wurtzite aluminum nitride, complex of a Ga substitutional on Al and a Hf substitutional on Al (GaAl–HfAl) / DFT-r2SCAN / complex binding energy (Ga$_{Al}^{0}$ + Hf$_{Al}^{1+}$ ⇌ (Ga$_{Al}$-Hf$_{Al}$)$^{1+}$, > 0 is attractive) 0.02 eV / complex binding energy (Ga$_{Al}^{0}$ + Hf$_{Al}^{0}$ ⇌ (Ga$_{Al}$-Hf$_{Al}$)$^{0}$, > 0 is attractive) 0.01 eV / complex binding energy (Ga$_{Al}^{0}$ + Hf$_{Al}^{1-}$ ⇌ (Ga$_{Al}$-Hf$_{Al}$)$^{1-}$, > 0 is attractive) 0.39 eV
α-quartz silica, complex of a C substitutional on Si and the Na interstitial (C$_{Si}$–Na$_{i}$) / DFT-HSE06 (remark: the host may rearrange around C_Si–Na_i(-2); some electrons of C_Si–Na_i(-2) may be the host's own; C_Si–Na_i can rearrange into a lower defect; the host may rearrange around Na_i(-1)) / complex binding energy (C$_{Si}^{0}$ + Na$_{i}^{1-}$ + e⁻ ⇌ (C$_{Si}$-Na$_{i}$)$^{2-}$, > 0 is attractive) 2.38 eV
diamond-cubic germanium (Fd-3m, #227), complex of the O interstitial and the O interstitial (O$_{i}$–O$_{i}$) / DFT-HSE06 / complex binding energy (Fermi energy at the valence band edge, > 0 is attractive) 0.53 eV / complex binding energy (Fermi energy at mid-gap, > 0 is attractive) 0.53 eV / complex binding energy (Fermi energy at the conduction band edge, > 0 is attractive) 0.53 eV / complex binding energy (neutral pair from neutral constituents, > 0 is attractive) 0.53 eV
anatase titanium dioxide (I4$_1$/amd, #141), complex of an Al substitutional on Ti and a N substitutional on O (AlTi–NO) / DFT-HSE06 (remark: Al_Ti–N_O(+6) may not be converged; the host may rearrange around Al_Ti(+1); the host may rearrange around N_O(+7); N_O(+7) may not be converged) / complex binding energy (Fermi level at the host's own trapped hole's level, > 0 is attractive) 1.52 eV
B1 magnesium oxide, complex of a Ti substitutional on Mg and a vacancy on the O sublattice (TiMg–VO) / DFT-r2SCAN (remark: Ti_Mg–v_O(+4) may not be converged) / complex binding energy (Ti$_{Mg}^{2+}$ + V$_{O}^{2+}$ ⇌ (Ti$_{Mg}$-V$_{O}$)$^{4+}$, > 0 is attractive) -1.95 eV
m-zirconia, complex of a C substitutional on O and a F substitutional on O (CO–FO) / DFT-HSE06 (remark: C_O–F_O(+7) may not be converged; C_O(+6) may not be converged) / complex binding energy (C$_{O}^{6+}$ + F$_{O}^{1+}$ ⇌ (C$_{O}$-F$_{O}$)$^{7+}$, > 0 is attractive) -0.63 eV
zinc blende SiGe, complex of a vacancy on the Ge sublattice and a vacancy on the Si sublattice (VGe–VSi), an ordered alloy / DFT-HSE06 (remark: v_Ge–v_Si can rearrange into a lower defect; v_Ge(0) can rearrange into a lower defect) / complex binding energy (V$_{Ge}^{0}$ + V$_{Si}^{1+}$ ⇌ (V$_{Ge}$-V$_{Si}$)$^{1+}$, > 0 is attractive) 1.90 eV / complex binding energy (V$_{Ge}^{0}$ + V$_{Si}^{1-}$ ⇌ (V$_{Ge}$-V$_{Si}$)$^{1-}$, > 0 is attractive) 1.94 eV
h-boron nitride, complex of a N-on-B antisite defect and a vacancy on the B sublattice (NB–VB) / PBE0 (remark: N_B–v_B(+2) may not be converged; N_B(+2) may not be converged; v_B can rearrange into a lower defect) / complex binding energy (N$_{B}^{2+}$ + V$_{B}^{0}$ ⇌ (N$_{B}$-V$_{B}$)$^{2+}$, > 0 is attractive) 3.87 eV
HfZrO$_4$ (HZO) (Pc, #7), complex of a Sr substitutional on Hf and a Ta substitutional on Hf (SrHf–TaHf), an ordered alloy / DFT-HSE06 / complex binding energy (Sr$_{Hf}^{2-}$ + Ta$_{Hf}^{1+}$ ⇌ (Sr$_{Hf}$-Ta$_{Hf}$)$^{1-}$, > 0 is attractive) 0.47 eV / complex binding energy (Sr$_{Hf}^{2-}$ + Ta$_{Hf}^{0}$ ⇌ (Sr$_{Hf}$-Ta$_{Hf}$)$^{2-}$, > 0 is attractive) 0.10 eV / complex binding energy (Sr$_{Hf}^{2-}$ + Ta$_{Hf}^{1-}$ ⇌ (Sr$_{Hf}$-Ta$_{Hf}$)$^{3-}$, > 0 is attractive) -0.10 eV
c-indium oxide, complex of a Mg substitutional on In and a Si substitutional on In (MgIn–SiIn) / DFT-r2SCAN (remark: the host may rearrange around Mg_In–Si_In(+2); the host may rearrange around Mg_In(+1)) / complex binding energy (Mg$_{In}^{1+}$ + Si$_{In}^{1+}$ ⇌ (Mg$_{In}$-Si$_{In}$)$^{2+}$, > 0 is attractive) 0.40 eV
monoclinic HfO2 (P21/c), Mg on Hf's site next to Sc on Hf's site / PBE0 (remark: the host may rearrange around Mg_Hf–Sc_Hf(+2); the host may rearrange around Mg_Hf(+1); the host may rearrange around Sc_Hf(+1)) / complex binding energy (Mg$_{Hf}^{1+}$ + Sc$_{Hf}^{1+}$ ⇌ (Mg$_{Hf}$-Sc$_{Hf}$)$^{2+}$, > 0 is attractive) 0.68 eV
diamond cubic Si (Fd-3m), Ga on Si's site next to interstitial Ni / DFT-r2SCAN / complex binding energy (Ga$_{Si}^{1-}$ + Ni$_{i}^{0}$ ⇌ (Ga$_{Si}$-Ni$_{i}$)$^{1-}$, > 0 is attractive) 0.06 eV
4H-silicon carbide, complex of a Cl substitutional on C and a P substitutional on C (ClC–PC) / DFT-r2SCAN (remark: Cl_C–P_C(+4) may not be converged) / complex binding energy (Cl$_{C}^{3+}$ + P$_{C}^{1+}$ ⇌ (Cl$_{C}$-P$_{C}$)$^{4+}$, > 0 is attractive) -1.29 eV
CaF2 (Fm-3m), Na on Ca's site next to a vacancy of F / DFT-r2SCAN / complex binding energy (Na$_{Ca}^{0}$ + V$_{F}^{1+}$ ⇌ (Na$_{Ca}$-V$_{F}$)$^{1+}$, > 0 is attractive) 0.28 eV / complex binding energy (Na$_{Ca}^{1-}$ + V$_{F}^{1+}$ ⇌ (Na$_{Ca}$-V$_{F}$)$^{0}$, > 0 is attractive) 0.73 eV / complex binding energy (Na$_{Ca}^{1-}$ + V$_{F}^{0}$ ⇌ (Na$_{Ca}$-V$_{F}$)$^{1-}$, > 0 is attractive) 0.06 eV / complex binding energy (Na$_{Ca}^{1-}$ + V$_{F}^{1-}$ ⇌ (Na$_{Ca}$-V$_{F}$)$^{2-}$, > 0 is attractive) -0.64 eV
hexagonal lanthanum oxide, complex of a Ge substitutional on La and a Si substitutional on La (GeLa–SiLa) / DFT-HSE06 (remark: some electrons of Ge_La–Si_La(-4) may be the host's own; Ge_La–Si_La(-4) may not be converged; the host may rearrange around Ge_La–Si_La(-4)) / complex binding energy (Fermi energy at the conduction band edge, > 0 is attractive) -0.50 eV